trigonal Ba2Ag2PbBi2Te4 (P-3m1) by r2SCAN+rVV10 → unit-cell volume (Z = 1) 395.6 Å³
monoclinic InGa5Al4P6Sb4 (C2) by GGA-PBEsol → unit-cell volume (40 atoms) 958.2 Å³
monoclinic La4N2Te3 (C2/c) by GGA-PBEsol → unit cell volume (Z = 4) 1002 Å³
Sn (P63/mmc) by LDA → unit-cell volume 274.3 Å³, number of atoms in the cell 8
orthorhombic Mg3(BO3)2 (Pnnm) by HSEsol → volume of the conventional unit cell (22 atoms) 200.0 Å³, volume per atom 9.090 Å³
hexagonal antiperovskite Ba3SbN by r2SCANh → unit cell volume 332.9 Å³, number of formula units Z 2
orthorhombic Dy2S3 (Pnma) by GGA-PBE → unit cell volume 432.2 Å³, number of atoms in the cell 20
tetragonal Zn2PtAg (P4/mmm) by r2SCAN-L → unit cell volume 61.14 Å³, number of atoms in the cell 4